compound & symmetry & method & remark & total magnetic moment [μB/formula unit] \\
\hline
VFeCoPd & Pmmm & PBEsol & doubtful; another spin order may be lower & 1.83 \\
EuCoP & P6$_{3}$/mmc & r2SCAN & - & 5.6 \\
Fe$_{3}$Al$_{2}$Ge & P$\bar{3}$m1 & r2SCAN+SOC & doubtful; other calculations of this phase find no net moment & 1.00 \\
Na$_{2}$LiAuTe$_{2}$ & Ibam & r2SCAN & - & 0.00 \\
Hf5BN3 & P3m1 & r2SCAN & - & 0.00 \\
Rb$_{2}$CoBr$_{5}$ & Pmmm & r2SCAN+U+rVV10 & - & 0.00 \\
Zn$_{3}$Sb$_{2}$P$_{4}$ & P2$_{1}$/c & r2SCAN+rVV10 & - & 0.00 \\
LiAl$_{3}$ & I4/mmm & r2SCAN & - & 0.00 \\
rock-salt TbSe & - & PBEsol & other calculations of this phase find no net moment & 5.61 \\
VZrS$_{2}$Se$_{2}$ & P$\bar{3}$m1 & r2SCAN & another spin order may be lower & 1.06 \\
WOsB$_{3}$ & P6$_{3}$mc & r2SCAN & - & 0.00 \\
Ag$_{2}$Sb$_{2}$MnS$_{6}$ & C2/m & PBEsol & other calculations of this phase find no net moment & 3.25 \\